First-principles data

## K2PbF2I4 [I4/mmm]
r2SCANh results
computed energy gap: 1.22 eV

## chromium(II) chloride [Pnnm], temperature: 300 K
r2SCAN+U results
median mean free path (MFP) of heat-conducting phonons: 6.6 nm
median group velocity of heat-carrying phonons: 2.4 km s⁻¹
median lifetime of the phonons responsible for heat conduction: 2.5 ps

## Na3Sc2PaS6 [C2/m]
r2SCAN results
abs(m_spin) on Sc (SOC): 0.17 μB
abs(m_spin) on Pa (SOC): 0.87 μB

## KRuS3 [R-3m]
MACE-MPA-0 (machine-learned potential) results
remark: without LO-TO splitting
maximum zone-center phonon frequency (no LO-TO splitting): 295 cm-1

## zinc sulfate [Cmcm], (110) surface, terminated by a half-occupied layer of Zn, with O beneath, from the bulk band edges
HSE06 results
surface EA: 2.62 eV

## NH4HCO3 [Pccn]
r2SCAN+rVV10 results
n-type DOS effective mass: 0.66 m₀
effective DOS Nc (T = 300 K): 1.3e+19 per cm³
energy offset of the second conduction band from the first: 0.44 eV
valence-band hole effective mass: 4.7 m₀
valence band DOS mass: 12 m₀
valence band effective density of states Nv at 300 K: 1.1e+21 per cm³

## C2H10BN [P21/c]
B1WC results
computed energy gap: 7.73 eV

## delafossite copper aluminum oxide [R-3m]
r2SCAN results
root mean square atomic displacement (Cu, ∥ c, 298 K): 0.054 Å
Cu RMS displacement ⊥ c at 298 K: 0.098 Å
root mean square atomic displacement (Al, ∥ c, 298 K): 0.063 Å
Al RMS displacement ⊥ c at 298 K: 0.055 Å
root mean square atomic displacement (O, ∥ c, 298 K): 0.058 Å
O RMS displacement ⊥ c at 298 K: 0.064 Å

## MnGeS3 [P21/c], at 300 K
r2SCAN+rVV10 results
median mean free path (MFP) of heat-conducting phonons: 34 nm
median group velocity of heat-carrying phonons: 1.9 km s⁻¹
median lifetime of the phonons responsible for heat conduction: 11 ps

## Tl2BaCeF8 [Pmmm]
r2SCAN results
cell volume per atom: 18.9 Å³ per atom

## RbK2Au3Sb2 [R-3m]
r2SCAN shifted to the HSE06 gap + spin-orbit coupling results
refractive index perpendicular to the c axis at 589 nm: 4.23
refractive index at 589 nm for light polarized along c: 4.73

## C22H22Cl2CuN2O8S2 [P-1]
r2SCAN+rVV10 results
average volume of nitrogen atoms by Bader partitioning: 12.3 Å3
average volume of hydrogen atoms by Bader partitioning: 6.1 Å3
average volume of copper atoms by Bader partitioning: 10.2 Å3
average volume of carbon atoms by Bader partitioning: 10.4 Å3
average volume of oxygen atoms by Bader partitioning: 16.5 Å3
average volume of sulfur atoms by Bader partitioning: 20.1 Å3

## MgSiN2 (010) with a rhombohedral Al2O3 (01-12) overlayer
r2SCAN+rVV10 with HSE06 band edges results
valence band offset Ev(Al2O3) − Ev(MgSiN2): -1.90 eV
conduction band offset Ec(Al2O3) − Ec(MgSiN2): 0.705 eV

## amorphous Zr2Al2O7, interstitial Cl, mean over sites, Fermi level at the valence band's top, against Cl2 molecules
HSE06 results
remark: this method failed its lab check; a learned potential made the glass
E_form for charge state +1: 0.17 eV
E_form for charge state 0: 2.23 eV
E_form for charge state -1: 3.38 eV

## CuScSn2Se5 [Cmc21]
r2SCAN+rVV10 results
bare plasma frequency ωpl: 2.16 eV
root mean square (RMS) electron velocity on the Fermi surface: 2.99 ×10⁵ m/s
ρ·λ: 34.1 ×10⁻¹⁶ Ω m²
smallest intraband plasma frequency: 1.16 eV
largest principal plasma frequency: 3.32 eV
resistivity–mean free path product along the best axis: 15.5 ×10⁻¹⁶ Ω m²

## KNdCl4 [I41/amd]
r2SCAN+rVV10 results
remark: 4f moments left out
magnetic moment per atom: 0.00 μ_B/atom

## Pt2RhGe [Fmmm]
r2SCAN results
average Bader charge of Pt: -0.39 e
average Bader charge of Rh: -0.03 e
average Bader charge of Ge: 0.81 e

## C2H12ClNNa2O8P2 [P21/m]
r2SCAN+rVV10 results
average volume of sodium atoms by Bader partitioning: 8.3 Å3
average volume of carbon atoms by Bader partitioning: 9.5 Å3
average volume of phosphorus atoms by Bader partitioning: 3.5 Å3
average volume of oxygen atoms by Bader partitioning: 17.6 Å3
average volume of nitrogen atoms by Bader partitioning: 12.1 Å3
average volume of hydrogen atoms by Bader partitioning: 3.1 Å3

## YCoAl4 [Cmcm]
r2SCAN results
elastic shear modulus: 66.7 GPa
Young modulus: 164 GPa
Poisson's ratio (μ): 0.23
theoretical density: 4.16 g/cm³
modulus of hydrostatic compression: 99.5 GPa
universal anisotropy index (5G_V/GR + KV/KR − 6): 0.27

## α-quartz silica [P3221], F–Hf complex (F_i–Hf_Si)
PBE0 results
remark: the host may rearrange around Hf_Si–F_i(0); Hf_Si–F_i can rearrange into a lower defect; F_i can rearrange into a lower defect
binding energy of the complex (isolated defects minus complex) for Hf_Si^0 + F_i^0 ⇌ (Hf_Si–F_i)^0: 0.81 eV

## ZnTe (111)B with a hexagonal MoS2 (0001) overlayer
r2SCAN+rVV10 with HSE06 band edges results
valence band offset Ev(MoS2) − Ev(ZnTe): -1.02 eV
conduction band offset Ec(MoS2) − Ec(ZnTe): -1.61 eV

## Zr4BN3 [Pm-3m]
r2SCAN results
energy below which phonons contribute half of the electrical resistivity at 77 K: 16 meV

## Cs4Rb3NaF8 [R-3m]
r2SCAN results
formation energy: -2.82 eV per atom

## BaAg2Hg2O4 [P4/nbm]
r2SCAN results
electron effective mass m*: 0.34 m₀